First-principles data

We ran HSE06 hybrid DFT on a substitutional F impurity at the O site (F_O) in Cu2MgO4 in I4_1/a, tetragonal (remark: further charges may be stable) and found that its transition level above valence band (+1/0) is 1.31 eV and its transition level below conduction band (+1/0) is 0.81 eV.

When a substitutional N impurity at the O site neighboring a substitutional P impurity at the Si site (N_O–P_Si) in zircon (ZrSiO4) is calculated with r2SCAN meta-GGA (remark: N_O–P_Si(+6) may not be converged; N_O–P_Si(+5) may not be converged; the host may rearrange around N_O–P_Si(+5)), the transition level above valence band (+6/+5) is -0.46 eV.

We ran r²SCAN with HSE06 band edges on a Sr vacancy (V_Sr) in Sr6Y2Al4O15 in C2, monoclinic (4c position, (x, y, z) = (0.16, 0.56, 0.97)) (remark: further charges may be stable) and found that its transition level above valence band (-1/-2) is 1.67 eV and its transition level below conduction band (-1/-2) is 4.06 eV.

When a Te vacancy (V_Te) in MoTe2 (molybdenum ditelluride) in P-6m2, hexagonal (Wyckoff position 2h (1/3, 2/3, 0.06)) is calculated with r²SCAN+rVV10 with HSE06 band edges, the transition level above valence band (0/-1) is 0.85 eV, the transition level below conduction band (0/-1) is 0.43 eV, the transition level above valence band (-1/-2) is 1.07 eV and the transition level below conduction band (-1/-2) is 0.20 eV.

We ran r²SCAN+rVV10 with HSE06 band edges on a substitutional vanadium impurity at the Al site in AgAlSiSe4 in I-4, tetragonal and found that its transition level above valence band (+1/0) is 0.54 eV, its transition level below conduction band (+1/0) is 2.40 eV, its transition level above valence band (0/-1) is 1.87 eV and its transition level below conduction band (0/-1) is 1.07 eV.

We ran HSE06 hybrid DFT on a substitutional Sr impurity at the Ag site (Sr_Ag) in CaAgScS3 in P2_1/m, monoclinic and found that its transition level above valence band (+1/0) is 1.54 eV and its transition level below conduction band (+1/0) is 0.02 eV.

When an Ag vacancy (V_Ag) in BaYAgSe3 in Cmcm, orthorhombic is calculated with HSE06 hybrid DFT, the transition level above valence band (0/-1) is 0.03 eV and the transition level below conduction band (0/-1) is 2.04 eV.

We ran HSE06 hybrid DFT on interstitial O (O_i) in BaSbO(BO3) in Pnma, orthorhombic (remark: further charges may be stable) and found that its transition level above valence band (0/-2) is 2.63 eV and its transition level below conduction band (0/-2) is 2.20 eV.

When F on S's site in Sc2SeS2 in Immm is calculated with HSE06 hybrid DFT, the transition level above valence band (+1/0) is 2.11 eV and the transition level below conduction band (+1/0) is 0.02 eV.

We ran DD-RSH-CAM on N at an interstitial site (N_i) in 2H-tungsten diselenide in P6_3/mmc, hexagonal and found that its transition level above valence band (+1/0) is 0.17 eV, its transition level below conduction band (+1/0) is 1.34 eV, its transition level above valence band (0/-1) is 0.78 eV and its transition level below conduction band (0/-1) is 0.74 eV.

When a F vacancy (V_F) in SrCF in C2/m, monoclinic is calculated with DD-RSH-CAM (remark: further charges may be stable), the transition level above valence band (+1/0) is 5.35 eV and the transition level below conduction band (+1/0) is 1.72 eV.

We ran HSE06 hybrid DFT on V on Y's site in YSi3N5 in P212121 and found that its transition level above valence band (-1/-2) is 4.82 eV and its transition level below conduction band (-1/-2) is 0.32 eV.

When a substitutional N impurity at the O site (N_O) in BaCa2MgSi2O8 in P-3, trigonal (6g (0.12, 0.35, 0.68)) is calculated with HSE06 hybrid DFT, the transition level above valence band (+1/0) is 1.23 eV, the transition level below conduction band (+1/0) is 5.70 eV, the transition level above valence band (0/-1) is 2.50 eV and the transition level below conduction band (0/-1) is 4.43 eV.

We ran HSE06 hybrid DFT on a substitutional Li impurity at the Sr site (Li_Sr) in SrCuSb in P6_3/mmc, hexagonal and found that its transition level above valence band (0/-1) is 0.00 eV and its transition level below conduction band (0/-1) is 0.40 eV.

When an As vacancy (V_As) in WZ aluminum arsenide is calculated with r²SCAN with HSE06 band edges (remark: further charges may be stable), the transition level above valence band (-1/-2) is 1.97 eV, the transition level below conduction band (-1/-2) is 0.42 eV, the transition level above valence band (-2/-3) is 2.01 eV and the transition level below conduction band (-2/-3) is 0.38 eV.

When Nd on Cd's site in Cd2SeS in P-4m2 is calculated with r²SCAN+rVV10 with HSE06 band edges (remark: 4f levels left out), the transition level above valence band (+1/0) is 1.74 eV and the transition level below conduction band (+1/0) is 0.02 eV.